Simulation summary

[LDA] Zn2AlNO2 (Cmc21): volume of the conventional unit cell (Z = 4) = 263.2 Å³
[r²SCAN] monoclinic HfO₂: volume of the conventional unit cell = 138.4 Å³, number of atoms in the cell = 12, volume per atom = 11.54 Å³
[MACE-MPA-0 (machine-learned potential)] InGaO2 (R-3m): volume of the conventional unit cell (hexagonal axes) = 160.8 Å³, number of formula units Z = 3, volume per atom = 13.40 Å³
[r²SCAN] alpha-NiMoO4 (C2/m): volume of the conventional unit cell = 582.6 Å³, number of formula units Z = 8
[r2SCAN+rVV10] Au3 K1 Si2 Sn1 Te6 (#146): volume of the conventional unit cell (hexagonal axes, 39 atoms) = 1254 Å³
[SevenNet-l3i5 (machine-learned potential)] Hf1 N2 W1 (#174): volume of the conventional unit cell = 140.6 Å³, number of formula units Z = 3
[r²SCAN] BaPd3Sn (Imma): volume of the conventional unit cell = 481.0 Å³, number of formula units Z = 4, volume per atom = 24.05 Å³
[r²SCAN] Al1 In2 La6 (#189): volume of the conventional unit cell (9 atoms) = 301.0 Å³
[PBE] B2AlP2N (P3m1): volume of the conventional unit cell (6 atoms) = 71.12 Å³, volume per atom = 11.85 Å³
[PET-MAD-S 1.6 (machine-learned potential)] As1 Hf1 P1 Ti1 (#186): volume of the conventional unit cell = 139.6 Å³, number of atoms in the cell = 8
[HSE06] Li1 Na1 Se1 (#216): volume of the conventional unit cell = 268.1 Å³, number of atoms in the cell = 12
[r2SCAN+rVV10] Ge2 In1 Li1 O6 (#15): volume of the conventional unit cell = 478.4 Å³, number of atoms in the cell = 40
[PBEsol] Hf2RhGa (Pmmm): volume of the conventional unit cell = 68.87 Å³, number of atoms in the cell = 4, volume per atom = 17.22 Å³
[PBEsol] C3 Si1 Ti1 V1 (#156): volume of the conventional unit cell = 68.52 Å³, number of formula units Z = 1
[r²SCAN] Br2 Cl2 Cs1 Cu2 Tl1 (#5): volume of the conventional unit cell (Z = 2) = 527.0 Å³
[PBEsol] Br4 Cl2 Cs2 Os1 (#139): volume of the conventional unit cell = 569.1 Å³, number of atoms in the cell = 18, volume per atom = 31.62 Å³
[optB88-vdW] B2 CoFe (Pm-3m): volume of the conventional unit cell (2 atoms) = 22.72 Å³
[HSE06] TiCo2Al5 (I4/mmm): volume of the conventional unit cell = 215.4 Å³, number of atoms in the cell = 16
[r²SCAN] V5OsGe2 (P-4m2): volume of the conventional unit cell (Z = 1) = 105.8 Å³
[r²SCAN] Ag1 Ba6 Li2 N12 Re3 (#11): volume of the conventional unit cell (48 atoms) = 845.8 Å³
[r²SCAN] Eu1 P2 Yb2 (#164): volume of the conventional unit cell (Z = 1) = 133.6 Å³
[PET-OMat-S (machine-learned potential)] Ge5 N8 Si1 (#82): volume of the conventional unit cell (28 atoms) = 316.8 Å³, volume per atom = 11.32 Å³
[SevenNet-0 (machine-learned potential)] H4 Na2 Pt1 (#139): volume of the conventional unit cell = 185.8 Å³, number of atoms in the cell = 14, volume per atom = 13.27 Å³
[r²SCAN] δ-Pd₂Al₃: volume of the conventional unit cell (Z = 1) = 79.50 Å³, volume per atom = 15.90 Å³